crystal & symmetry & theory & single-crystal elastic constant C44 [GPa] & VRH Poisson's ratio & polycrystalline longitudinal sound velocity [km s⁻¹] & polycrystalline transverse sound velocity [km s⁻¹] & Debye temperature (elastic) [K] \\
\hline
Hg3STe2 & P63mc & DFT-PBEsol & 11.23 & 0.370 & 2.814 & 1.278 & 136.0 \\